| formula | symmetry | theory | result |
|---|---|---|---|
| Cs2HgO2 | I4/mmm | PBE | unit cell volume 301.5 Å³; number of atoms in the cell 10 |
| CaBe₂CS | P3m1 | SevenNet-l3i5 (machine-learned potential) | unit cell volume (Z = 1) 65.28 Å³; volume per atom 13.06 Å³ |
| Rb₂SeI₄ | I4/mmm | PBEsol | unit cell volume 630.8 Å³; number of formula units Z 2 |
| beta-bismuth monoiodide | - | MACE-MPA-0+D3(BJ) (machine-learned potential) | unit cell volume (16 atoms) 635.2 Å³; volume per atom 39.70 Å³ |
| SrIn₂As₂ | P2/m | r²SCAN | unit cell volume 565.8 Å³; number of formula units Z 4 |
| TiMnRuAl | F-43m | PET-OMat-S (machine-learned potential) | unit cell volume (16 atoms) 219.6 Å³ |
| Pt₂NiCu₅ | R3m | EAM (force field) | unit cell volume (hexagonal axes, 24 atoms) 294.0 Å³ |
| AgSeF₆ | Fm-3m | LDA | unit cell volume (32 atoms) 547.7 Å³ |
| Zn3Al2SnO8 | Cm | r²SCAN | unit cell volume 299.3 Å³; number of formula units Z 2 |
| Sc3AgIn2 | P4/mmm | r2SCAN+SOC | unit cell volume 129.4 Å³; number of atoms in the cell 6 |
| LaZrB₄ | P6/mmm | LAK | unit cell volume 73.16 Å³; number of atoms in the cell 6 |
| MoSb | P6₃/mmc | PBEsol | unit cell volume (Z = 2) 83.35 Å³ |
| TaNbCN | P3m1 | r²SCAN | unit cell volume 44.65 Å³; number of atoms in the cell 4 |
| GeSi3C3Sn | R3m | PET-OMAD-S (machine-learned potential) | unit cell volume (hexagonal axes) 334.5 Å³; number of formula units Z 3; volume per atom 13.94 Å³ |
| lanthanum titanium trioxide (LaTiO₃) | Imma | HSEsol | unit cell volume 236.0 Å³; number of formula units Z 4 |
| ZrNbCu₂Si₄ | P4mm | PBEsol | unit cell volume 115.4 Å³; number of atoms in the cell 8 |